Within DFT-LDA, the AlCoNiTa (110) surface (F-43m, No. 216) (6.3 Å film) is found to have a DOS within ~0.2 eV of EF of 0.706 states/eV per atom.